DFT results

ZnPdNiSc [No. 216] by r2SCAN meta-GGA → volume per atom 14.7 Å3/atom
ZnSrLiF₆ [No. 149], biaxial ε_∥ = +0.75%, (0001) plane by rSCAN → density of states N(E) averaged over approximately E_F ± 0.2 eV 1.049 states/eV per atom
PuTlH₂Br₈ [No. 2] by r2SCAN+rVV10 → elastic stiffness C45 -1.6 GPa, elastic stiffness C46 2.1 GPa, elastic stiffness C56 -0.3 GPa
Mn₂HfB₂ [No. 139] by r2SCAN meta-GGA → Bader volume averaged over Hf sites 12.1 Å³, Bader volume averaged over Mn sites 10.6 Å³, Bader volume averaged over B sites 10.7 Å³
Y6SbTe3S2 [C2/m] by r2SCAN+rVV10 → bulk modulus K 74 GPa
SnGa₂Pd₅ [No. 140] by r2SCAN meta-GGA → optical reflectivity R at 450 nm 54 %, optical reflectivity R at 550 nm 58 %, optical reflectivity R at 633 nm 55 %, optical reflectivity R at 650 nm 53 %
W₃NbTa₆ [No. 123] by r2SCAN meta-GGA → volume per atom 17.3 Å3/atom
Cu₄Pd₄Fe [No. 139] by r2SCAN meta-GGA → magnetization 0.41 T, P(E_F) -21 %
Ru₆V₅Mg [No. 71] by r2SCAN meta-GGA → (ρλ)_max (worst transport axis) 13.3 ×10⁻¹⁶ Ω m², transport spin polarization P_t 17 %
Bi2Ga2Cr2O9 [Pbam] by r2SCAN+U → absolute value of the nuclear quadrupole coupling constant of gallium 16.4 MHz, Ga NQR frequency ν_NQR (highest line) 8.29 MHz, electric field gradient V_zz at Cr 1.27 ×10²¹ V/m², Cr quadrupolar asymmetry parameter η_Q 0.82, absolute value of the nuclear quadrupole coupling constant of chromium 4.62 MHz, Cr NQR frequency ν_NQR (highest line) 2.55 MHz
AgF₂ [No. 64] by r2SCAN meta-GGA → elastic stiffness C11 128 GPa, elastic stiffness C12 24.0 GPa, elastic stiffness C13 56.6 GPa, elastic stiffness C22 61.5 GPa, elastic stiffness C23 35.3 GPa, elastic stiffness C33 94.3 GPa
1T-SnSe2 [P-3m1], interstitial Sn by r2SCAN+rVV10 with HSE06 band edges (remark: further charges may be stable) → charge-state transition level (+4/+2) referenced to the VBM 0.52 eV, charge-state transition level (+4/+2) under the CBM 0.78 eV, charge-state transition level (+2/+1) referenced to the VBM 1.22 eV, charge-state transition level (+2/+1) under the CBM 0.08 eV, charge-state transition level (+1/0) referenced to the VBM 1.28 eV, charge-state transition level (+1/0) under the CBM 0.02 eV
Cd₄Ag₃CsF₁₂ [No. 204] by r2SCAN meta-GGA → electron density-of-states effective mass 0.45 mₑ, CB effective density of states at room temperature 7.5e+18 cm⁻³, energy separation to the next conduction band 3.78 eV, valence-band hole effective mass 35 mₑ, m*_DOS,h 26 mₑ, valence-band effective DOS at room temperature 3.3e+21 cm⁻³
Fm3̄m zirconia(110) covered by Pbca hafnium oxide (011) by r2SCAN+rVV10 with HSE06 band edges → valence band discontinuity ΔE_v (positive if higher in the film) -0.390 eV, conduction band discontinuity ΔE_c (positive if higher in the film) 0.625 eV
Ag₃LiO₂ [No. 72], temperature: 300 K by r2SCAN meta-GGA → κ_lat (a axis) 1.7 W/mK, lattice thermal conductivity along the b axis 1.7 W/mK, c-axis phonon thermal conductivity k_ph 4.2 W/mK
IrPTe [No. 198], holes by HSE06 with spin–orbit coupling → peak τ-scaled power factor σS²/τ at room temperature under the constraint abs(S) ≥ 100 μV K⁻¹ 16 ×10¹⁰ W/(m K² s)